Calculated properties

When CuBiCl₄ (No. 166) is calculated with PET-MAD-S 1.6 (machine-learned potential), the unit cell volume (hexagonal axes, Z = 3) is 431.9 Å³ and the volume per atom is 23.99 Å³. We ran r2SCAN on MgSi₂ (No. 166) and found that its cell volume (hexagonal axes, 9 atoms) is 172.4 Å³. When CsDyS₂ (No. 166) is calculated with PET-OMat-S (machine-learned potential), the conventional cell volume (hexagonal axes) is 352.8 Å³, the number of formula units Z is 3 and the volume per atom is 29.40 Å³. When chalcopyrite ZnSiAs₂ is calculated with r2SCAN, the unit cell volume is 343.4 Å³ and the number of atoms in the cell is 16. When L12 Fe₃Ge is calculated with r2SCAN, the volume of the unit cell (4 atoms) is 49.16 Å³ and the volume per atom is 12.29 Å³. When RbK2ReO4 (I-4) is calculated with r²SCAN+rVV10, the cell volume (Z = 2) is 300.0 Å³. We ran PBEsol on WCr₄Al (No. 216) and found that its volume of the unit cell (Z = 4) is 299.6 Å³. When Co4HfGa3 (Im-3m) is calculated with MACE-MPA-0 (machine-learned potential), the cell volume is 205.7 Å³ and the number of atoms in the cell is 16. When Ru₂Te₃ (No. 148) is calculated with PET-OMat-S (machine-learned potential), the conventional cell volume (hexagonal axes, 30 atoms) is 684.1 Å³ and the volume per atom is 22.80 Å³. We ran r2SCAN on CsTiTeSe (No. 9) and found that its unit-cell volume (Z = 4) is 634.8 Å³ and its volume per atom is 39.67 Å³. We ran PBEsol on CsBrCl2 (R-3m) and found that its conventional cell volume (hexagonal axes, 12 atoms) is 385.0 Å³. When Ir₄NiCu₃ (No. 3) is calculated with PBE, the cell volume V (Z = 1) is 106.4 Å³.